Calculations on Ge2 La1 Ni2 Ti1 (P-3m1, trigonal) with HSE yield a unit cell volume (Z = 1) of 103.5 Å³ and a volume per atom of 17.24 Å³.
With r²SCAN, we obtain for nickel monoaluminide (NiAl) (C2/m, monoclinic) a volume of the unit cell of 95.39 Å³ and a number of atoms in the cell of 8.
Calculations on Ge3SeTe2 (Pmmn) with GGA-PBEsol yield a cell volume V of 295.1 Å³ and a number of formula units Z of 2.
Calculations on Mo3 Sn1 (P4/mmm, tetragonal) with r²SCAN yield a cell volume of 66.64 Å³ and a number of formula units Z of 1.
Calculations on Cr1 O6 Rb1 U1 (P21/c, monoclinic) with r2SCAN+U yield a unit cell volume of 587.9 Å³, a number of atoms in the cell of 36 and a volume per atom of 16.33 Å³.
With r2SCAN+rVV10, we obtain for UO2(OH)2·H2O (P21/m, monoclinic) a unit cell volume (20 atoms) of 224.4 Å³.
Calculations on yttrium orthoaluminate (YAlO3) (P3m1, trigonal) with GAM yield a unit cell volume (Z = 1) of 66.07 Å³.
Calculations on Bi1 Ge1 P1 Sn1 Zn1 (P1, triclinic) with PET-MAD-S 1.6 (machine-learned potential) yield a volume of the unit cell (Z = 1) of 124.7 Å³.
With r²SCAN, we obtain for ordered Mg0.2Zn0.8Se0.6Te0.4 (Cm, monoclinic) a conventional cell volume (20 atoms) of 515.1 Å³.
Calculations on hexagonal hafnium diboride with PW91 yield a unit cell volume (Z = 1) of 30.04 Å³ and a volume per atom of 10.01 Å³.
Calculations on chalcopyrite AgAlSe2 (I-42d) with PET-MAD-S 1.6 (machine-learned potential) yield a cell volume V of 393.5 Å³, a number of formula units Z of 4 and a volume per atom of 24.59 Å³.
With SevenNet-l3i5 (machine-learned potential), we obtain for Co1 Hf1 Ir1 Zr1 (F-43m, cubic) (remark: not the ground state) a unit-cell volume of 274.7 Å³ and a number of formula units Z of 4.
With N12, we obtain for Pb1 V5 (Cmmm, orthorhombic) a unit cell volume of 175.0 Å³, a number of atoms in the cell of 12 and a volume per atom of 14.58 Å³.
Calculations on InGaSeTe (Cm) with DFT-LDA yield a unit-cell volume of 203.0 Å³, a number of formula units Z of 2 and a volume per atom of 25.38 Å³.
With r²SCAN, we obtain for Ti2N (R-3m) a unit cell volume (hexagonal axes) of 112.6 Å³ and a number of atoms in the cell of 9.
With PET-OMAD-S (machine-learned potential), we obtain for Al1 Ta1 Ti1 W1 (F-43m, cubic) a unit cell volume of 256.6 Å³ and a number of atoms in the cell of 16.
Calculations on ordered LiI0.125Cl0.875 (Fm-3m, cubic) with SevenNet-0 (machine-learned potential) yield a conventional cell volume of 1160 Å³, a number of atoms in the cell of 64 and a volume per atom of 18.12 Å³.
Calculations on C15 ScCo2 with revTPSS yield a volume of the conventional unit cell of 315.6 Å³ and a number of formula units Z of 8.
Calculations on LaSb (P63/mmc) with GGA-PBEsol yield a cell volume V of 139.3 Å³, a number of formula units Z of 2 and a volume per atom of 34.81 Å³.
With GGA-PBE, we obtain for HfSnO4 (P2/c) a unit cell volume (Z = 2) of 171.6 Å³.
Calculations on Cu1 Lu1 S2 (P3m1, trigonal) with HSEsol yield a unit cell volume of 76.68 Å³, a number of atoms in the cell of 4 and a volume per atom of 19.17 Å³.
With r²SCAN, we obtain for C3 Ge1 Nb1 S1 Ta3 (C2/m, monoclinic) a cell volume V of 483.1 Å³ and a number of atoms in the cell of 36.
With GGA-PBEsol, we obtain for Al4 Ge3 P4 Si1 (Cm, monoclinic) a unit cell volume of 506.2 Å³ and a number of formula units Z of 2.
With r²SCAN, we obtain for spinel-type potassium tetracyanozincate a cell volume V of 1957 Å³ and a number of formula units Z of 8.
With HSE, we obtain for Al2 Nb3 W1 (P4/mmm, tetragonal) a unit cell volume (Z = 1) of 99.70 Å³.
Calculations on Ca1 Ni2 Zr2 (I4/mmm, tetragonal) with HISS yield a unit cell volume (10 atoms) of 201.2 Å³.
With PET-OMat-S (machine-learned potential), we obtain for Cu1 Hf1 Mo1 Ti1 (F-43m, cubic) a unit cell volume of 262.5 Å³ and a number of atoms in the cell of 16.
With r²SCAN, we obtain for Cs1 F10 O6 Re3 (P-1, triclinic) a unit cell volume (40 atoms) of 672.8 Å³.
With GGA-PBE, we obtain for ordered Zr0.5Ti0.5O2 (P2/c, monoclinic) a conventional cell volume of 157.8 Å³, a number of atoms in the cell of 12 and a volume per atom of 13.15 Å³.
Calculations on copper zinc germanium selenide (Cu2ZnGeSe4) (I-4, tetragonal) with revPBE yield a cell volume V of 371.4 Å³ and a number of atoms in the cell of 16.
With vdW-DF-cx, we obtain for Cd1 La2 Si2 (Immm, orthorhombic) a cell volume V (Z = 2) of 241.2 Å³.
With r2SCAN+rVV10, we obtain for KBi2 (P4/nmm) a conventional cell volume of 252.7 Å³, a number of formula units Z of 2 and a volume per atom of 42.11 Å³.